Computed values

formula & symmetry & theory & remark & net moment per formula unit [μB] \\
\hline
La2PtAl6Ge4 & R-3m & r2SCAN & - & 0.00 \\
Ge8Se7S & P-1 & r2SCAN+D4 & - & 0.00 \\
NaZnAlN2 & P42/m & r2SCANh & - & 0.00 \\
LiSrAs & P63/mmc & r2SCAN+rVV10 & - & 0.00 \\
PtV2S6 & C2/m & r2SCAN+rVV10 & - & 0.00 \\
Ca2Mg3Cd & P63/mmc & r2SCAN & - & 0.00 \\
L10 PtFe & - & PBEsol & not the ground state & 0.00 \\
KCa(CO3)2 & C2/c & r2SCAN & - & 1.0 \\
pectolite (NaCa2Si3O8(OH)) & - & r2SCAN & - & 0.00 \\
TiRu3B2 & Pmc21 & r2SCAN & - & 0.00 \\
Y3SbSe3 & Pm-3m & r2SCAN & - & 0.00 \\
NdMgNi4 & F-43m & r2SCAN & 4f moments left out & 0.68 \\
RbHgRu2O8 & C2/m & r2SCAN & - & 0.00 \\
Ba2CuO2Cl2 & P21/m & r2SCAN+rVV10 & - & 0.00 \\
Cu2CoPbSe4 & Fmm2 & PBEsol & another spin order may be lower & 1.98 \\
NbWB & Cmcm & PBE & - & 0.00 \\